HSE06 hybrid DFT predicts that a defect pair of interstitial hydrogen and oxygen-site carbon in α-quartz SiO2 in P3221, no. 154 (remark: shallow levels aren't counted) has a most positive stable charge state of 1 e and a lowest stable q of -1 e.